Simulation summary

At the PET-OMat-S (machine-learned potential) level, TaP in I4$_{1}$md, tetragonal shows a formation energy of -0.92 eV atom⁻¹. At the DFT (r2SCAN) level, Fe$_{0.79}$Co$_{0.07}$B$_{0.14}$ metallic glass (remark: a learned potential made the glass; some cells are partly ordered; this method failed its lab check) shows a κ$_{L}$(300 K) of 0.99 W m-1 K-1. At the r2SCAN+U+rVV10 level, the (10-11) surface of CdCl2-type NiI2 in R-3m (ending in I over Ni) shows an atom-projected moment m of the Ni atoms closest to the surface of 1.54 Bohr magnetons. According to r2SCAN with HSE06 band edges, a titanium substitutional on niobium (Ti$_{\mathrm{Nb}}$) in CuNbO$_{3}$ in C2/m, monoclinic (site multiplicity 4, Wyckoff letter h, frac. coords 0 0.2 0.5) (remark: further charges may be stable) has a (0/-1) level's depth below the conduction band minimum of 1.74 eV.